With r²SCAN+rVV10+SOC, we obtain for Ga$_{3}$N$_{2}$As [P3m1] a volume of the unit cell of 174.4 Å³ and a number of formula units Z of 2.
Calculations on ZrCoP [F-43m] with r²SCAN yield a volume of the unit cell (12 atoms) of 182.9 Å³.
Calculations on AlRhCu$_{6}$ [P-6m2] with PBEsol yield a volume of the unit cell of 95.79 Å³ and a number of formula units Z of 1.
Calculations on IrO$_{2}$ (iridium dioxide) [P4$_{2}$/mnm] with rev-vdW-DF2 yield a volume of the unit cell of 64.95 Å³, a number of atoms in the cell of 6 and a volume per atom of 10.82 Å³.
Calculations on AgAlB4 [Immm] with r²SCAN yield a volume of the unit cell of 113.9 Å³ and a number of atoms in the cell of 12.
With r²SCAN+rVV10, we obtain for pyroxene-type BiGaO$_{3}$ a volume of the unit cell (20 atoms) of 274.8 Å³ and a volume per atom of 13.74 Å³.
Calculations on VSn$_{2}$S$_{6}$ [R-3] with BEEF-vdW yield a volume of the unit cell (hexagonal axes) of 642.5 Å³ and a number of formula units Z of 3.
Calculations on ScCoSi [P-62m] with r²SCAN yield a volume of the unit cell of 129.3 Å³ and a number of formula units Z of 3.